Compound; Space group; Functional; Result
KAcTe2; P63/mmc, hexagonal; r2SCAN+rVV10; "in-plane electron effective mass m*ab 0.50 mₑ; c-axis electron effective mass 0.57 mₑ"
BiInCl6; C2; r2SCAN+rVV10; "me* (16° from a*) 1.3 mₑ; effective electron mass in the b direction 1.8 mₑ; me* (16° from [001]) 3.6 mₑ"
TlAsBr3; C2/m; r2SCAN+rVV10; "effective electron mass in the b direction 0.63 mₑ; effective electron mass at 7° to the ab-plane normal 0.99 mₑ; electron m* at 7° relative to the a axis 1.6 mₑ"
C10H10N2O2; P21/c; r2SCAN+rVV10; "effective electron mass in the b direction 4.7 mₑ; c-axis electron effective mass 6.2 mₑ"
AsHSe2; P-1; r2SCAN+rVV10; "me* (4° from [1−10]) 0.13 mₑ; me* (6° from [110]) 0.32 mₑ; me* (4° from [001]) 0.88 mₑ"
K2ReBr4Cl2; C2/m, monoclinic; r2SCAN+rVV10; "effective electron mass along a* 2.0 mₑ; c-axis electron effective mass 3.1 mₑ; effective electron mass in the b direction 3.1 mₑ"
FrNpS2; P63/mmc, hexagonal; r2SCAN+rVV10; "in-plane electron effective mass m*ab 0.45 mₑ; c-axis electron effective mass 0.60 mₑ"
Cs2AgPu3O12; R-3m, rhombohedral; DFT (r2SCAN); in-plane electron effective mass m*ab 1.4 mₑ
Cs2InPu3O12; R-3m; DFT (r2SCAN); "in-plane electron effective mass m*ab 2.4 mₑ; c-axis electron effective mass 3.7 mₑ"
AuSO4; C2/c, monoclinic; DFT (r2SCAN); "me* (7° from [001]) 9.9 mₑ; me* (7° from a*) 22 mₑ; effective electron mass in the b direction 29 mₑ"
BiCuO2; C2/m, monoclinic; DFT (r2SCAN); "me* (24° from [001]) 0.34 mₑ; effective electron mass in the b direction 0.36 mₑ; me* (24° from a*) 0.58 mₑ"
SrCa2SbO6; P1, triclinic; DFT (r2SCAN); me* (20° from [001]) 20 mₑ
BaRuF6; P-1; DFT (r2SCAN); "electron m* at 26° relative to the a axis 5.2 mₑ; me* (11° from [011]) 7.6 mₑ; me* (9° from [1−11]) 9.6 mₑ"
Rb4La3PuSe8; R-3m, rhombohedral; r2SCAN+rVV10; in-plane electron effective mass m*ab 8.2 mₑ
V2Br3Cl3; P1; r2SCAN+U+rVV10; electron effective mass at 17° from the b axis 40 mₑ
K3Sr2SbO6; C2/m, monoclinic; DFT (r2SCAN); "me* (6° from [101]) 0.43 mₑ; me* (3° from [10−1]) 0.45 mₑ; effective electron mass in the b direction 0.46 mₑ"
SmDyS2I2; Pmm2, orthorhombic; r2SCAN+rVV10; "electron effective mass along [100] 0.56 mₑ; effective electron mass in the b direction 1.3 mₑ; c-axis electron effective mass 1.8 mₑ"
Ru2Ge3; P-4c2, tetragonal; DFT (r2SCAN); "in-plane electron effective mass m*ab 1.6 mₑ; c-axis electron effective mass 15 mₑ"
KSrVCl6; P-31c, trigonal; r2SCAN+U+rVV10; "in-plane electron effective mass m*ab 12 mₑ; c-axis electron effective mass 12 mₑ"
C12H8CuI2N2O4; P21/c; r2SCAN+rVV10; me* (16° from a*) 23 mₑ
Na2IrAgH6; P-3m1, trigonal; DFT (r2SCAN); "in-plane electron effective mass m*ab 0.54 mₑ; c-axis electron effective mass 0.49 mₑ"
Ca4AsCl5; C2/m, monoclinic; r2SCAN+rVV10; "effective electron mass in the b direction 0.33 mₑ; c-axis electron effective mass 0.44 mₑ; effective electron mass along a* 10 mₑ"
Li6Nd(BO3)3; P21/c, monoclinic; DFT (r2SCAN); "me* (11° from [10−1]) 0.53 mₑ; me* (6° from [101]) 0.78 mₑ; effective electron mass in the b direction 1.1 mₑ"
Na4PbS4; P-421c; DFT (r2SCAN); "in-plane electron effective mass m*ab 0.62 mₑ; c-axis electron effective mass 0.73 mₑ"
In2Zr3OF12; R-3m; DFT (r2SCAN); in-plane electron effective mass m*ab 22 mₑ
GaCl2; Pnna, orthorhombic; r2SCAN+rVV10; "effective electron mass in the b direction 0.79 mₑ; electron effective mass along [100] 0.91 mₑ; c-axis electron effective mass 1.3 mₑ"
BaCu(CO3)F2; Pbcm, orthorhombic; DFT (r2SCAN); "effective electron mass in the b direction 3.7 mₑ; c-axis electron effective mass 22 mₑ"
BaN; C2/m, monoclinic; r2SCAN+rVV10; "out-of-plane (⊥ ab) electron effective mass m* 1.7 mₑ; effective electron mass in the b direction 1.9 mₑ; electron effective mass along [100] 3.1 mₑ"
LiAgYCl5; C2/c, monoclinic; r2SCAN+rVV10; "me* (18° from [001]) 0.68 mₑ; me* (18° from a*) 1.2 mₑ; effective electron mass in the b direction 2.0 mₑ"
K3NdP2S8; P21/c, monoclinic; r2SCAN+rVV10; "electron m* at 23° relative to the a axis 0.69 mₑ; me* (21° from [10−1]) 1.3 mₑ"
La2SF4; P42/mnm, tetragonal; DFT (r2SCAN); "in-plane electron effective mass m*ab 6.2 mₑ; c-axis electron effective mass 1.4 mₑ"
Ba7Ge(BO3)6; R-3, rhombohedral; DFT (r2SCAN); "in-plane electron effective mass m*ab 0.69 mₑ; c-axis electron effective mass 0.57 mₑ"